Simulation summary

hexagonal Zr4SnGeC2 [P-6m2] was studied in DFT-r2SCAN, where its reflectivity at 450 nm equals 49 %, its reflectivity at 550 nm equals 49 %, its reflectivity at 633 nm equals 50 % and its reflectivity at 650 nm equals 50 %. cubic Ba2FeSnO6 [Fm-3m] was studied in r²SCAN+U, where its reflectivity at 450 nm equals 18 %, its reflectivity at 550 nm equals 6 %, its reflectivity at 633 nm equals 12 % and its reflectivity at 650 nm equals 19 %. orthorhombic Sc2Ge5 [Pmmn] was studied in DFT-r2SCAN, where its reflectivity at 450 nm equals 56 %, its reflectivity at 550 nm equals 59 %, its reflectivity at 633 nm equals 65 % and its reflectivity at 650 nm equals 65 %. Within r²SCAN+rVV10, trigonal Sr3La2Pt4Zn2 [P-3m1] is found to have a reflectivity at 450 nm of 38 %, a reflectivity at 550 nm of 53 %, a reflectivity at 633 nm of 55 % and a reflectivity at 650 nm of 55 %. cubic Y2NiIr [Fm-3m] was studied in DFT-r2SCAN, where its reflectivity at 450 nm equals 37 %, its reflectivity at 550 nm equals 38 %, its reflectivity at 633 nm equals 50 % and its reflectivity at 650 nm equals 51 %. monoclinic Zr4Rh3Ge [Pm] was studied in DFT-r2SCAN, where its reflectivity at 450 nm equals 51 %, its reflectivity at 550 nm equals 54 %, its reflectivity at 633 nm equals 56 % and its reflectivity at 650 nm equals 56 %. CuSb2 [P-3m1] was studied in r²SCAN+rVV10, where its reflectivity at 450 nm equals 76 %, its reflectivity at 550 nm equals 80 %, its reflectivity at 633 nm equals 80 % and its reflectivity at 650 nm equals 80 %. Within DFT-r2SCAN, tetragonal VCr2 [I4/mmm] is found to have a reflectivity at 450 nm of 57 %, a reflectivity at 550 nm of 58 %, a reflectivity at 633 nm of 54 % and a reflectivity at 650 nm of 53 %. orthorhombic Ag4Au2Ga [Cmmm] was studied in DFT-r2SCAN, where its reflectivity at 450 nm equals 70 %, its reflectivity at 550 nm equals 69 %, its reflectivity at 633 nm equals 72 % and its reflectivity at 650 nm equals 74 %. hexagonal Mg2RhSi [P63/mmc] was studied in DFT-r2SCAN, where its reflectivity at 450 nm equals 55 %, its reflectivity at 550 nm equals 56 %, its reflectivity at 633 nm equals 51 % and its reflectivity at 650 nm equals 51 %. monoclinic Au7In2Ga2 [C2/m] was studied in DFT-r2SCAN, where its reflectivity at 450 nm equals 73 %, its reflectivity at 550 nm equals 72 %, its reflectivity at 633 nm equals 73 % and its reflectivity at 650 nm equals 74 %. Within DFT-r2SCAN, body-centered cubic Mg is found to have a reflectivity at 450 nm of 92 %, a reflectivity at 550 nm of 91 %, a reflectivity at 633 nm of 92 % and a reflectivity at 650 nm of 92 %.